Simulation summary

Task: estimate the r²SCAN+U result for Co2(PO4)(P2O7) (Amm2).
Answer: unit-cell volume 384.0 Å³ and number of atoms in the cell 32

Task: estimate the r2SCAN result for Ag5(BF4)F4 (I-4, no. 82).
Answer: conventional cell volume (Z = 2) 410.2 Å³ and volume per atom 14.65 Å³

Q: What does optB88-vdW give for AlBAs2 (P-4m2, no. 115)?
A: The unit-cell volume is 148.9 Å³ and the number of atoms in the cell is 8.

Q: What does rVV10 give for Ti2CS (P63/mmc)?
A: The unit cell volume is 102.2 Å³, the number of formula units Z is 2 and the volume per atom is 12.77 Å³.

Q: What does MACE-MPA-0 (machine-learned potential) give for niobium monosulfide (P-6m2, no. 187)?
A: The cell volume (2 atoms) is 30.99 Å³ and the volume per atom is 15.49 Å³.

Task: estimate the r²SCAN+rVV10 result for ordered MgTe0.75Se0.25 (P-43m, no. 215).
Answer: volume of the unit cell 251.1 Å³ and number of atoms in the cell 8

Q: What does HSE06 give for Cs2SeI4 (I4/mmm)?
A: The conventional cell volume (14 atoms) is 758.5 Å³.

Q: What does r²SCAN+rVV10 give for BaCu2S2 (Pnma)?
A: The volume of the conventional unit cell (Z = 4) is 379.0 Å³ and the volume per atom is 18.95 Å³.